BaSr4Au2O8 [I4/mmm], interstitial H by r2SCAN with HSE06 band edges → zero-phonon line for hole capture in charge state 0 2.10 eV, lattice relaxation energy for hole capture by the 0 charge state 1.03 eV, average phonon energy ⟨ħω⟩ for hole trapping at a defect of charge 0 61 meV, lower bound on the Huang–Rhys factor S for hole capture in charge state 0 17.0, classical barrier for nonradiative hole capture in charge state 0 0.28 eV, luminescence band maximum for radiative capture of a hole by the defect with charge 0 1.07 eV
ordered K₂ZnSn₀.₅Si₀.₅ [Amm2, orthorhombic] by r2SCAN → DOS effective mass md* of the conduction band 1.1 m0, effective density of states in the conduction band at 300 K 2.9e+19 cm^-3, energy separation to the next conduction band 0.63 eV, effective mass of holes 1.0 m0, mdh* 1.1 m0, valence-band effective DOS at 300 K 3e+19 cm^-3
Mo₃W₆Nb₂ [C2/m, monoclinic] by r2SCAN → shear elastic modulus 126 GPa, elastic modulus 328 GPa, transverse contraction ratio 0.30, density 14.7 g/cm³, B 277 GPa, AU 0.16
zirconium titanium niobium oxide glass (Zr₀.₅Ti₀.₃₉Nb₀.₁₁O₂.₀₅₅) by r2SCAN+rVV10 (remark: a learned potential made the glass) → density 4.80 g/cm³